Computed values

mercury zinc tin phosphide HgZnSn₂P₄ (I4̄), temperature: 300 by HSE06 → largest eigenvalue of the κl tensor at 300 K (HSE06 + BTE) 9.26 W/mK, isotopically pure mean κL at 300 K (HSE06, BTE) 9.51 W/mK, 4ph share of heat-carrying phonon scattering at T = 300 K in HSE06 18 %, phonon mean-free-path at a normalised accumulated thermal conductivity of 0.5 at 300 K (Peierls–Boltzmann equation, HSE06) 176.8 nm, κph(300 K) along a from HSE06 Boltzmann transport calculations 9.26 W/mK, lattice contribution to the thermal conductivity along b at 300 K (Boltzmann transport, HSE06 hybrid functional) 9.26 W/mK
ordered Ga₀.₅Al₀.₅Sb (P4̄m2), temperature: 300, grain: 20 by HSE06 → largest eigenvalue of the κl tensor at 300 K (HSE06 + BTE) 47.16 W/mK, isotopically pure mean κL at 300 K (HSE06, BTE) 46.78 W/mK, 4ph share of the total scattering rate of heat-carrying phonons at 300 K (HSE06 phonon BTE) 18.6 %, phonon mean-free-path at a normalised accumulated thermal conductivity of 0.5 at 300 K (Peierls–Boltzmann equation, HSE06) 1267.1 nm, κph(300 K) along a from HSE06 Boltzmann transport calculations 47.16 W/mK, lattice contribution to the thermal conductivity along b at 300 K (Boltzmann transport, HSE06 hybrid functional) 47.16 W/mK
platinum gallium oxide Pt₂Ga₂O₇ (P2/m) by HSE06 → largest eigenvalue of the κl tensor at 300 K (HSE06 + BTE) 22.76 W/mK
Cd₂SiO₄ (Pnma), temperature: 300 by HSE06 → largest eigenvalue of the κl tensor at 300 K (HSE06 + BTE) 4.45 W/mK, isotopically pure mean κL at 300 K (HSE06, BTE) 3.76 W/mK, 4ph share of the total scattering rate of heat-carrying phonons at 300 K (HSE06 phonon BTE) 15.8 %, phonon mean-free-path at a normalised accumulated thermal conductivity of 0.5 at 300 K (Peierls–Boltzmann equation, HSE06) 66.9 nm, κph(300 K) along a from HSE06 Boltzmann transport calculations 3.37 W/mK, lattice contribution to the thermal conductivity along b at 300 K (Boltzmann transport, HSE06 hybrid functional) 4.45 W/mK
silver zinc aluminum telluride AgZn₂AlTe₄ (I4̄2m), temperature: 300 by HSE06 → largest eigenvalue of the κl tensor at 300 K (HSE06 + BTE) 4.95 W/mK, isotopically pure mean κL at 300 K (HSE06, BTE) 4.91 W/mK, 4ph share of the total scattering rate of heat-carrying phonons at 300 K (HSE06 phonon BTE) 19.0 %, phonon mean-free-path at a normalised accumulated thermal conductivity of 0.5 at 300 K (Peierls–Boltzmann equation, HSE06) 163.6 nm, κph(300 K) along a from HSE06 Boltzmann transport calculations 4.95 W/mK, lattice contribution to the thermal conductivity along b at 300 K (Boltzmann transport, HSE06 hybrid functional) 4.95 W/mK
zinc gallium aluminum oxide ZnGaAlO₄ (Imma) by HSE06 → largest eigenvalue of the κl tensor at 300 K (HSE06 + BTE) 24.40 W/mK
ScSbTe₃ (R3m), temperature: 300 by HSE06+D3 (remark: k-mesh untested) → largest eigenvalue of the κl tensor at 300 K (HSE06 + BTE) 4.28 W/mK, isotopically pure mean κL at 300 K (HSE06, BTE) 3.65 W/mK, κph(300 K) along a from HSE06 Boltzmann transport calculations 4.28 W/mK, lattice contribution to the thermal conductivity along b at 300 K (Boltzmann transport, HSE06 hybrid functional) 4.28 W/mK, lattice thermal conductivity along the c axis at 300 K (BTE, HSE06) 2.18 W/mK
Zn₄OSe₃ (P4̄3m) by HSE06 → largest eigenvalue of the κl tensor at 300 K (HSE06 + BTE) 8.09 W/mK
cadmium platinum oxide CdPt₃O₆ (Cmmm), temperature: 300 by HSE06 → largest eigenvalue of the κl tensor at 300 K (HSE06 + BTE) 57.37 W/mK, isotopically pure mean κL at 300 K (HSE06, BTE) 45.32 W/mK, 4ph share of the total scattering rate of heat-carrying phonons at 300 K (HSE06 phonon BTE) 6.8 %, phonon mean-free-path at a normalised accumulated thermal conductivity of 0.5 at 300 K (Peierls–Boltzmann equation, HSE06) 190.5 nm, κph(300 K) along a from HSE06 Boltzmann transport calculations 42.26 W/mK, lattice contribution to the thermal conductivity along b at 300 K (Boltzmann transport, HSE06 hybrid functional) 32.67 W/mK